[r²SCAN] trigonal CuAmSe2 (P3m1): total magnetic moment per atom = 1.50 Bohr magnetons per atom
[HSE06 with spin–orbit coupling] inverse perovskite Sc3AlC, n-type carriers: Seebeck coefficient (1e+18 cm⁻³ doping, 900 K) = -26 μV/K, Seebeck coefficient (1e+19 cm⁻³ doping, 900 K) = -28 μV/K, Seebeck coefficient (1e+20 cm⁻³ doping, 900 K) = -37 μV/K, Seebeck coefficient (1e+21 cm⁻³ doping, 900 K) = -65 μV/K
[r²SCAN] Rh2Zn4GeSi (P-6m2): E_form = -0.38 eV per atom
[r²SCAN] monoclinic NiRu3As6P2 (P2/m): absorption cross section per unit volume of a small sphere in water from 400 to 700 nm = 6.5 μm²/μm³, absorption cross section per unit volume of a small sphere in water from 700 to 1350 nm = 3.0 μm²/μm³
[r²SCAN] SmMo2SbO9 (C2/c): hole mass m_h at 6 degrees from [10−1] = 6.1 mₑ, hole mass m_h at 7 degrees from [101] = 18 mₑ, hole eff. mass (b direction) = 44 mₑ
[r²SCAN+rVV10] Bi2Se3(0001) deposited on SrF2(111): W_sep = 0.282 J/m2, shortest interfacial contact distance = 3.45 Å, interfacial dipole = -0.138 eV
[HSE06 with spin–orbit coupling] SiGe (46.875% Ge)/Ge heterojunction, coherently strained to (110)-oriented Si0.25Ge0.75: CBM of the second layer relative to the first layer = 0.137 eV, VBM of the first layer relative to the second layer = -0.446 eV, calculated band gap E_g of the first layer = 0.955 eV, calculated band gap E_g of the second layer = 0.646 eV
[HSE] tetragonal MgK2SnS4 (P-42m), constrained to the MgAg2SnS4 lattice: calculated lowest direct band-gap energy E_dir = 2.896 eV